Formula	Symmetry	System	Theory	Remark	Result
Pa₈HfS₁₇	No. 12	-	r2SCAN	-	electronic density of states N(EF) with SO coupling 0.73 per eV per atom
(0001) rhombohedral Cr₂Se₃ surface	No. 148	terminated by 3 Se over Cr	r2SCAN	-	E_vac − EF 6.1 eV
ReSeS homobilayer	-	-	r2SCAN+rVV10	this method failed a lab check: work of separation	work of separation 0.316 J/m²
WTe2 on PtTeS	-	-	r2SCAN+rVV10 with HSE06 band edges	unreliable, as it has next to no gap; this method failed a lab check: barrier for holes	barrier height for holes going from the bottom layer to the top layer -1.34 eV
Ca₂In	No. 189	-	r2SCAN+rVV10	doubtful	near-Fermi-level density of states (DOS, window half-width ≈ 0.2 eV) 0.485 states/eV per atom
cubic Hf₃N₄	-	C incorporated on the N sublattice	r2SCAN with HSE06 band edges	-	(1+/1-) defect level above the top of the valence band 0.57 eV; (1+/1-) defect level below the bottom of the conduction band 1.38 eV
NbMn₂Fe	No. 123	-	r2SCAN	doubtful: it relaxed to a cell whose proportions differ from the given one's by over 8%	near-Fermi-level density of states (DOS, window half-width ≈ 0.2 eV) 0.760 states/eV per atom; mean Fermi velocity ⟨vF⟩ 3.423 10⁵ m/s; spin polarization ratio near the Fermi energy -62.35 %; Voigt–Reuss–Hill shear modulus 43.04 GPa; E_VRH 114.5 GPa; C11 132.8 GPa
wurtzite BeO	No. 186	complex of interstitial H and B incorporated on the Be sublattice	r2SCAN	B_Be–H_i(-4) may not be converged	(2-/4-) defect level above the top of the valence band 7.82 eV
a-Si₀.₅₃Mg₀.₃₉La₀.₀₈OxNy (N/(N+O) = 0.15)	-	-	r2SCAN+rVV10	a learned potential made the glass; this method failed its lab check; its conductivities tend to be low	AF thermal conductivity at 600 K 1.17 W/(m·K)
LiCrBO₃	No. 2	-	r2SCAN+U	-	hole mass along the a-axis 2.0 m0; hole effective mass mh* at 19° to the [011̄] axis 25 m0
Sc₂SnTe₄	No. 62	-	r2SCAN+rVV10	-	density 5.66 g/cm^3; E_compound − E_competing phases 37 meV/atom; E_coh per atom 4.20 eV/atom
SrHfPt₂	No. 123	-	r2SCAN	-	unscreened Drude plasma frequency ħω_p 4.91 eV; minimum Drude plasma frequency over polarization directions 3.98 eV; energy of the lowest plasmon mode 11.62 eV; localized surface plasmon resonance quality factor −ε1/ε2 at 633 nm 0.12; solar absorptivity of the opaque material 42 %; luminous transmittance of a 10 nm thick film 38 %
ScMgAg₂	No. 225	-	r2SCAN	-	shear modulus G 32.0 GPa; Young's modulus E 84.9 GPa; Poisson ratio (ν) 0.33; density 6.26 g/cm^3; B 80.9 GPa; universal anisotropy index A^U 1.3
L10 PdZn	P4/mmm	-	r2SCAN	-	pressure dependence ∂νi/∂P of the highest-frequency vibration 3.4 cm-1/GPa; Grueneisen coefficient of the highest-lying vibrational mode 2.62; smallest Gruneisen parameter of phonon modes at 50 cm-1 and above 2.61; K 160 GPa
Pmc21 InGaN2(010) [wurtzite (10-10)] on R-3 ZnSnF6(01-12)	-	-	r2SCAN+rVV10	-	work of separation 1.08 J/m²; shortest interatomic distance across the interface 1.91 Å; interface dipole Δ -2.15 eV
P6₃/mmc C(0001)/R3̄m Bi₂Te₃(0001) stack	-	-	r2SCAN+rVV10	-	shortest interatomic distance across the interface 3.61 Å